Simulation summary

1. orthorhombic Sr2Au3Ge (Pmm2): DFT-r2SCAN interband ε2 (3 eV) 6.0, interband ε2 (5 eV) 5.1
2. trigonal BaZnSnF6 (P3): DFT-r2SCAN quadrupole coupling size (Zn) 14.6 MHz, highest NQR line (Zn) 4.38 MHz, field gradient Vzz (Sn) -15.8 ×10²¹ V/m², field gradient's asymmetry (Sn) 0.00
3. orthorhombic ordered GeS0.6Te0.4 (Immm): PET-MAD-S 1.6 (machine-learned potential) (remark: without LO-TO splitting) highest zone-center phonon frequency 210 cm⁻¹
4. La3In2Ga (P-3m1): DFT-r2SCAN permittivity at 633 nm (ε1) -2.3, permittivity at 633 nm (ε2) 23
5. orthorhombic Ag5PTe2S4 (Amm2): HSE06+SOC undoped conductivity over relaxation time (300 K) 1.3 ×10¹⁸ per Ω m s, undoped conductivity over relaxation time (600 K) 11 ×10¹⁸ per Ω m s, undoped conductivity over relaxation time (900 K) 25 ×10¹⁸ per Ω m s
6. triclinic manganese tribromide (P-1): r2SCAN+U+rVV10 volume 28 Å³ per atom
7. orthorhombic Cu2CrF6 (Pnnm): DFT-HSE06 calculated least direct gap 0.39 eV
8. tetragonal SrTe3 (P-42_1m), at 0.5 GPa: GAM volume 36 Å³ per atom
9. orthorhombic Rb2PtI5 (Cmmm): r2SCAN+rVV10 width of hyperbolic range 1.59 eV, mean interband ε2 from 800 to 2500 nm 0.14
10. trigonal PbAs2O6 (P-31m), As-site Si (SiAs): r2SCAN with HSE06 band edges (remark: further charges may be stable) emission width at 300 K (electron capture at charge 0) 0.74 eV
11. Sc3Sb2S (P-3m1): DFT-r2SCAN shear modulus 48 GPa, Young's modulus 120 GPa
12. In3Al2P3As2 (Imm2): MACE-MPA-0 (machine-learned potential) formation energy -0.3 eV per atom
13. monoclinic MgZnGaSbN4 (010) surface (Pc): DFT-r2SCAN surface ionization energy 5.1 eV
14. orthorhombic YSb2 (Cmce): r2SCAN+rVV10 states at Fermi level with spin-orbit coupling 0.24 per eV per atom
15. tetragonal MgCo2Ge2 (I4/mmm): DFT-r2SCAN quadrupole coupling size (Co) 14.8 MHz, highest NQR line (Co) 3.17 MHz, field gradient Vzz (Ge) 2.95 ×10²¹ V/m², field gradient's asymmetry (Ge) 0.00, quadrupole coupling size (Ge) 14.0 MHz, highest NQR line (Ge) 2.33 MHz
16. bcc Ar (Im-3m): rVV10 volume 35 Å³ per atom
17. orthorhombic tantalum(V) nitride (Cmcm): r2SCAN+SOC undoped Seebeck coefficient with scattering by density of states (900 K) -407 μV/K
18. AgCuIn2S4 (I-42m), electrons: r2SCAN+SOC (remark: The undoped crystal's own electrons and holes change the coefficient by 10 μV/K or more up to 10¹⁸ per cm³ at 600 K and up to 10¹⁹ at 900 K, and the second set's often at heavier doping and lower temperature too. Those values hang on the gap, and on giving electrons and holes the same relaxation time. r2SCAN usually makes a gap too narrow. HSE06 gives these bands a gap of 1.09 eV) Seebeck coefficient at 600 K (doping 1e+18 per cm³) -213 μV/K, Seebeck coefficient at 600 K (doping 1e+19 per cm³) -135 μV/K, Seebeck coefficient at 600 K (doping 1e+20 per cm³) -52 μV/K
19. orthorhombic Ti13Nb3 (Amm2), Ti-site Ta (TaTi) (site 1 of 7), sublattice concentration 1/26: DFT-r2SCAN substitution energy 0.1 eV
20. orthorhombic KAgUSe3 (Cmcm): r2SCAN+rVV10 nearest neighbours (Ag–Se) 2.58 Å, nearest neighbours (U–Se) 2.87 Å, nearest neighbours (K–Se) 3.29 Å
21. orthorhombic CoNiPd2As2 (Ibam): DFT-r2SCAN mean Bader charge (Co) 0.14 e, mean Bader charge (Ni) 0.12 e, mean Bader charge (Pd) -0.02 e, mean Bader charge (As) -0.12 e
22. monoclinic C13H10BrNO (P2_1): r2SCAN+rVV10 electrons per atom (filled shells, N 2p) 3.5, band centre from the valence band top (filled shells, N 2p) -4.14 eV, electrons per atom (filled shells, Br 4p) 5.0, band centre from the valence band top (filled shells, Br 4p) -2.83 eV
23. orthorhombic GaB2N2Sb (Fmm2): r2SCAN+rVV10 density of states within about 0.2 eV of the Fermi level 0.181 states/eV per atom
24. tetragonal DyCoIn5 (P4/mmm): DFT-r2SCAN states at the Fermi level per eV per atom of its element (Dy 5d) 0.36, states at the Fermi level per eV per atom of its element (Co 3d) 0.67, states at the Fermi level per eV per atom of its element (In 5s) 0.033, states at the Fermi level per eV per atom of its element (In 5p) 0.18
25. monoclinic WSSe (Pm), ultrathin sheet, N = 2 layers: rVV10 cleavage energy 0.5 J/m²
26. Sc4NIBr4 (C2/m): r2SCAN+rVV10 calculated band gap 0.0 eV
27. anti-Th3P4-type La4Sb3: PBEsol+SOC plasma energy 2.0 eV, root mean square Fermi speed 0.20 ×10⁶ m/s, states of both spins at Fermi level 1.17 per eV per atom, electron phonon coupling lambda 0.55, transport electron phonon coupling 0.57, phonon energy below which half of the transport coupling lies 9.9 meV
28. monoclinic ordered Cd0.5Zn0.5As2 (Pc), carriers: holes, per-atom: 0.05: DFT-r2SCAN superconducting temperature with 0.05 holes per atom in r2SCAN 6.6 K, superconducting temperature by anisotropic theory with 0.05 holes per atom in r2SCAN 7.3 K, electron-phonon coupling λ with 0.05 holes per atom in r2SCAN 0.84, logarithmic mean energy of the phonons that couple with 0.05 holes per atom in r2SCAN 11.7 meV
29. ZrNi3 on c-BN(001): DFT-r2SCAN interface energy 3.34 J/m²
30. tetragonal yttrium tetraboride (P4/mbm): DFT-r2SCAN formation energy -0.7 eV per atom [expt.: formation enthalpy = -261.7 kJ/mol (UB4 type, 298 K, reaction calorimetry with Pt)]
31. Zr5ZnGe3 (P63/mcm): DFT-r2SCAN colour CIELAB (L*) 76, colour CIELAB (a*) -2, colour CIELAB (b*) 4, colour CIELAB (C*) 4
32. monoclinic bismuth selenobromide (P2_1/m), under +1.12% shear between [010] and [100]: HSE06+D3 mean distance to the nearest neighbour 2.888 Å, shortest distance from Br to its first shell of neighbours 3.059 Å, longest distance from Br to its first shell of neighbours 3.101 Å